Calculated properties

Compound, Symmetry, Theory, Remark, Result
Ir4Ba11O24, "I41/a, #88", r2SCAN, -, unit-cell volume 2519 Å³; number of atoms in the cell 156
In5AuY, "P4/mmm, #123", LDA, -, unit cell volume 161.8 Å³; number of formula units Z 1
D019 AlTi3, -, PBEsol, -, volume of the conventional unit cell 129.0 Å³; number of atoms in the cell 8
ScTlF6, R-3, PET-MAD-S 1.6 (machine-learned potential), -, "cell volume (hexagonal axes, 24 atoms) 367.4 Å³"
InLaSe2, "R-3m, #166", r2SCAN, -, "cell volume (hexagonal axes, Z = 3) 382.8 Å³; volume per atom 31.90 Å³"
SnCa2TeO7, "Imma, #74", HSE06, -, volume of the unit cell (44 atoms) 562.8 Å³; volume per atom 12.79 Å³
MoRuPdO6, "Pnnn, #48", r2SCAN, -, cell volume V (Z = 4) 415.1 Å³; volume per atom 11.53 Å³
Al3InP2SbAs, "Amm2, #38", r2SCAN, -, volume of the conventional unit cell 390.5 Å³; number of formula units Z 2; volume per atom 24.40 Å³
Nb3As4, "Pnma, #62", r2SCAN+rVV10, -, cell volume V 510.7 Å³; number of formula units Z 4
fluorite-type Al2Pt, "Fm-3m, #225", MEAM (force field), -, volume of the unit cell (Z = 4) 211.4 Å³; volume per atom 17.62 Å³
Si2CGe, "Pmn21, #31", PET-MAD-S 1.6 (machine-learned potential), -, unit cell volume (8 atoms) 117.9 Å³; volume per atom 14.74 Å³
Ni6TeSe7, Cm, rVV10, -, conventional cell volume (28 atoms) 523.5 Å³
wurtzite ZnSe, -, revPBE+D3(BJ), -, unit-cell volume (Z = 2) 89.70 Å³; volume per atom 22.43 Å³
Os2Na3Sb5, "P-1, #2", r2SCAN, -, unit-cell volume 1003 Å³; number of atoms in the cell 40
WNb, "Fd-3m, #227", optPBE-vdW, -, conventional cell volume 272.6 Å³; number of atoms in the cell 16; volume per atom 17.03 Å³
AlSbO3, R-3, r2SCAN+rVV10, -, volume of the conventional unit cell (hexagonal axes) 416.7 Å³; number of formula units Z 6; volume per atom 13.89 Å³
Ta2TiSiC4, "R3m, #160", r2SCAN, -, conventional cell volume (hexagonal axes) 247.3 Å³; number of formula units Z 3
Cu2Tl2CsF7, "Immm, #71", r2SCAN, -, volume of the conventional unit cell 390.2 Å³; number of formula units Z 2; volume per atom 16.26 Å³
WHf2Se3Te3, "P3m1, #156", LDA, -, volume of the unit cell (Z = 1) 216.9 Å³
CrS2, "Pa-3, #205", rev-vdW-DF2, -, conventional cell volume 184.2 Å³; number of atoms in the cell 12
Sn2CuPd6, "P42/mnm, #136", r2SCAN, -, conventional cell volume 280.6 Å³; number of formula units Z 2; volume per atom 15.59 Å³
AlRhLa, "Pnma, #62", r2SCAN, -, cell volume (Z = 4) 252.0 Å³; volume per atom 21.00 Å³
Co7NiP4, Pm, PBE, -, volume of the unit cell 127.9 Å³; number of formula units Z 1
rock salt LaS, -, PBEsol, -, unit cell volume (Z = 4) 195.5 Å³; volume per atom 24.44 Å³
Ir3Y4Cl2, "I4/mmm, #139", r2SCAN+rVV10, -, cell volume V (18 atoms) 374.0 Å³
NaKGeAs2, "Ima2, #46", PET-OMat-S (machine-learned potential), -, volume of the unit cell (Z = 4) 586.7 Å³; volume per atom 29.34 Å³
YLa2Al, "P4mm, #99", MACE-MPA-0 (machine-learned potential), -, volume of the conventional unit cell 122.5 Å³; number of formula units Z 1
TeBr, "P-1, #2", rev-vdW-DF2, doubtful: it relaxed to a cell whose proportions differ from the given one's by over 8%, conventional cell volume 265.4 Å³; number of atoms in the cell 8
MgSnSSe, Cm, PBE, -, unit cell volume 185.2 Å³; number of atoms in the cell 8; volume per atom 23.15 Å³
Al3MnY, "Pm-3m, #221", r2SCAN, -, cell volume (5 atoms) 92.12 Å³
Os3Tc2C, "P63/mmc, #194", r2SCAN, -, unit-cell volume 152.5 Å³; number of formula units Z 2
Be2Ta5As, "I4/mcm, #140", r2SCAN, -, unit cell volume 479.0 Å³; number of formula units Z 4; volume per atom 14.97 Å³